At the r2SCAN+rVV10 level, Zn2SnSe4 (space group I-4) shows a mean phonon frequency (Zn) of 144 cm-1, a mean phonon frequency (Sn) of 146 cm-1 and a mean phonon frequency (Se) of 150 cm-1.
According to r2SCAN+rVV10, MgZnTe2 (space group P3m1) has a mean phonon frequency (Mg) of 240 cm-1, a mean phonon frequency (Zn) of 129 cm-1 and a mean phonon frequency (Te) of 103 cm-1.
At the r²SCAN level, CsAgH2 (space group I-42d) shows a mean phonon frequency (Cs) of 59 cm-1, a mean phonon frequency (Ag) of 84 cm-1 and a mean phonon frequency (H) of 671 cm-1.
According to r²SCAN, NaCu2O2 (space group Pnma) has a mean phonon frequency (Na) of 220 cm-1, a mean phonon frequency (Cu) of 186 cm-1 and a mean phonon frequency (O) of 434 cm-1.
At the r²SCAN level, Sr2GdSbO6 (space group P2_1/c) shows a mean phonon frequency (Sr) of 129 cm-1, a mean phonon frequency (Gd) of 150 cm-1, a mean phonon frequency (Sb) of 247 cm-1 and a mean phonon frequency (O) of 395 cm-1.
According to r²SCAN, MnP-type MoAs (space group Pnma) has a mean phonon frequency (Mo) of 184 cm-1 and a mean phonon frequency (As) of 201 cm-1.
According to r²SCAN, rocksalt yttrium arsenide has a mean phonon frequency (Y) of 144 cm-1 and a mean phonon frequency (As) of 160 cm-1.
At the r2SCAN+U level, FeCrO3 (space group R-3) shows a mean phonon frequency (Fe) of 245 cm-1, a mean phonon frequency (Cr) of 320 cm-1 and a mean phonon frequency (O) of 465 cm-1.
At the r2SCAN+rVV10 level, TiF4 (space group Pnma) shows a mean phonon frequency (Ti) of 357 cm-1 and a mean phonon frequency (F) of 303 cm-1.
According to r²SCAN, CuSi2P3 (space group Imm2) has a mean phonon frequency of 303 cm-1, a Debye temperature of the mean phonon frequency of 581 K, a widest phonon gap of 32 cm-1, a zero point energy of 56.3 meV/atom and an isochoric specific heat at 298 K of 0.578 J/(g K).
At the r2SCAN+rVV10 level, Ba2SeS (space group R-3m) shows a mean phonon frequency (Ba) of 88 cm-1, a mean phonon frequency (Se) of 112 cm-1 and a mean phonon frequency (S) of 172 cm-1.
At the r2SCAN+rVV10 level, BaLaAgSe2S (space group Cmcm) shows a mean phonon frequency (Ag) of 89 cm-1, a mean phonon frequency (Ba) of 79 cm-1, a mean phonon frequency (La) of 113 cm-1, a mean phonon frequency (Se) of 126 cm-1 and a mean phonon frequency (S) of 221 cm-1.